DFT results

When A15 PtV$_3$ (-0.75% [110] uniaxial strain) is calculated with GGA-PBEsol, the density of states within about 0.2 eV of the Fermi energy is 1.415 states/eV per atom, the E(ε) − E(0) is 0.585 meV/atom and the uniaxial stress σ (positive in tension) is -1.948 GPa. We ran WC on hexagonal OsB$_2$ and found that its density of states within about 0.2 eV of the Fermi energy is 0.334 states/eV per atom. We ran SG4 on orthorhombic CuNb$_5$ (Cmmm, orthorhombic) (in the V$_5$Cu lattice) and found that its density of states within about 0.2 eV of the Fermi energy is 0.777 states/eV per atom. When tetragonal Bi$_2$SnHg (P4/mmm, tetragonal) is calculated with LAK (remark: doubtful), the density of states within about 0.2 eV of the Fermi energy is 0.476 states/eV per atom and the ⟨v$_F$⟩ is 8.287 10⁵ m/s. We ran DFT-LDA on hexagonal MnHfC (P$\bar{6}$2m, hexagonal) (biaxially strained by -2.4% in the (0001) plane) and found that its density of states within about 0.2 eV of the Fermi energy is 0.694 states/eV per atom. When TiTaWCo (F-43m) is calculated with TM, the density of states within about 0.2 eV of the Fermi energy is 0.462 states/eV per atom and the ⟨v$_F$⟩ is 3.001 10⁵ m/s. When a (010)-oriented monoclinic Au$_6$La surface (C2/c, monoclinic) (thickness t = 7.8 Å) is calculated with r²SCAN, the density of states within about 0.2 eV of the Fermi energy is 0.335 states/eV per atom. We ran GGA-PBEsol on Ag5Cu (P4/mmm) and found that its density of states within about 0.2 eV of the Fermi energy is 0.269 states/eV per atom.